Compound; Space group; System; Theory; Result
Ti₅Ru₃; P4/mmm, tetragonal; -; r2SCAN+rVV10; formation energy from the elements -0.6 eV/atom
TiPtAu; -; (001) film, about 8 Å thick (on the ordered crystal's own axes), with Cu for the outermost Au; DFT (PBEsol); E_vac − EF 4.8 eV